compound; symmetry; theory; result
ordered Mg0.5Zn0.5Cl2; #10; DFT (r2SCAN); "unit cell volume (6 atoms) 136.4 Å³; volume per atom 22.74 Å³"
Sc2TiMn; Fm-3m; DFT (r2SCAN); unit cell volume (Z = 4) 325.8 Å³